Computed values

Task: estimate the GGA-PBEsol result for PbSi$_{2}$Ge$_{3}$ (No. 156).
Answer: volume of the conventional unit cell (Z = 1) 147.6 Å³

Task: estimate the PBE+D3(BJ) result for LuGaAl$_{2}$O$_{6}$ (lutetium gallium aluminum oxide) (No. 12).
Answer: unit cell volume (20 atoms) 233.3 Å³ and volume per atom 11.66 Å³

Q: What does r²SCAN give for Zr$_{2}$InS (zirconium indium sulfide) (No. 160)?
A: The unit cell volume (hexagonal axes, Z = 3) is 249.8 Å³.

Task: estimate the GAM result for PdAsN (No. 198).
Answer: cell volume V (12 atoms) 178.7 Å³

Q: What does LDA give for ordered In$_{0.75}$Ga$_{0.25}$As$_{0.5}$Sb$_{0.5}$ (No. 42)?
A: The cell volume (32 atoms) is 931.5 Å³ and the volume per atom is 29.11 Å³.

Task: estimate the PBE+D3(BJ) result for ordered In$_{0.5}$Ga$_{0.5}$Se (No. 156).
Answer: cell volume (8 atoms) 214.2 Å³

Task: estimate the r²SCAN result for Ba$_{2}$CuPdO$_{4}$ (barium copper palladium oxide) (No. 2).
Answer: conventional cell volume (Z = 4) 541.1 Å³

Task: estimate the r2SCAN+U result for Fe$_{17}$O$_{24}$ (iron oxide) (No. 8).
Answer: volume of the unit cell (82 atoms) 902.0 Å³

Q: What does rev-vdW-DF2 give for KH4WNS4 (I-4)?
A: The unit cell volume (22 atoms) is 431.5 Å³ and the volume per atom is 19.61 Å³.

Task: estimate the RPBE+D3 result for gallium monophosphide (No. 166).
Answer: unit cell volume (hexagonal axes) 253.0 Å³, number of atoms in the cell 12 and volume per atom 21.08 Å³

Q: What does r²SCAN give for CsKSe (R-3m)?
A: The cell volume V (hexagonal axes, 18 atoms) is 791.4 Å³.

Q: What does EAM (force field) give for Co4Cu (R-3m)?
A: The unit cell volume (hexagonal axes) is 169.2 Å³ and the number of atoms in the cell is 15.

Q: What does r2SCAN+rVV10 give for Li$_{2}$ZnGeTe$_{4}$ (No. 121)?
A: The unit cell volume is 463.0 Å³ and the number of formula units Z is 2.

Task: estimate the PBE+U result for Gd6Pd7Ga8Al8 (Fm-3m).
Answer: unit-cell volume 2145 Å³ and number of formula units Z 4

Task: estimate the MS2 result for ordered Ga$_{0.25}$Al$_{0.75}$As$_{0.5}$P$_{0.5}$ (No. 6).
Answer: volume of the conventional unit cell (8 atoms) 172.5 Å³

Task: estimate the r²SCAN result for MgNi$_{2}$Ge$_{2}$ (magnesium nickel germanide) (No. 139).
Answer: conventional cell volume 150.9 Å³ and number of formula units Z 2

Q: What does r2SCAN+rVV10 give for CsBi5Fe6O17 (C2)?
A: The unit-cell volume is 1887 Å³ and the number of formula units Z is 4.

Task: estimate the r2SCAN+rVV10 result for BiIn$_{4}$Te$_{3}$ (bismuth indium telluride) (No. 166).
Answer: unit cell volume (hexagonal axes, 24 atoms) 715.2 Å³

Q: What does r²SCAN give for Ba2Ge3Si (Fmmm)?
A: The cell volume V is 1343 Å³, the number of formula units Z is 8 and the volume per atom is 27.98 Å³.

Q: What does PET-OMAD-S (machine-learned potential) give for Zr3CN (R3c)?
A: The unit cell volume (hexagonal axes, Z = 6) is 436.1 Å³.

Q: What does EAM (force field) give for hcp metallic silver (No. 194)?
A: The volume of the conventional unit cell (2 atoms) is 34.20 Å³.

Q: What does HSEsol give for LiO2 (Fm-3m)?
A: The unit cell volume is 90.08 Å³ and the number of atoms in the cell is 12.

Q: What does RPBE give for rhenium diboride (No. 59)?
A: The volume of the unit cell (Z = 2) is 55.86 Å³.

Task: estimate the rigid-ion Morse (force field) result for normal spinel Mg2SnO4 (Fd-3m).
Answer: unit cell volume 649.5 Å³ and number of atoms in the cell 56

Task: estimate the r²SCAN result for ordered Ta$_{0.5}$Nb$_{0.5}$C (No. 123).
Answer: cell volume (4 atoms) 45.18 Å³

Q: What does GGA-PBEsol give for ordered In$_{0.625}$Ga$_{0.125}$Al$_{0.25}$P (No. 42)?
A: The conventional cell volume (64 atoms) is 1491 Å³.

Q: What does vdW-DF-cx give for CoPtSi$_{2}$ (cobalt platinum silicide) (No. 26)?
A: The unit cell volume is 106.8 Å³, the number of atoms in the cell is 8 and the volume per atom is 13.35 Å³.

Task: estimate the r²SCAN result for Co$_{3}$InB (cobalt indium boride) (No. 221).
Answer: volume of the conventional unit cell 57.70 Å³ and number of formula units Z 1

Task: estimate the r2SCAN+rVV10 result for C4H6N2O3 (P212121).
Answer: cell volume 528.0 Å³ and number of formula units Z 4

Task: estimate the GGA-PBEsol result for Y4AlN5 (I4/mmm).
Answer: unit cell volume (Z = 2) 268.2 Å³ and volume per atom 13.41 Å³

Q: What does GGA-PBE give for SrCaTi2O6 (Cmmm)?
A: The unit cell volume is 238.1 Å³, the number of atoms in the cell is 20 and the volume per atom is 11.90 Å³.

Q: What does PBE+D3(BJ)-ATM give for ordered Na$_{0.5}$Li$_{0.5}$Se (No. 156)?
A: The cell volume is 172.5 Å³ and the number of atoms in the cell is 8.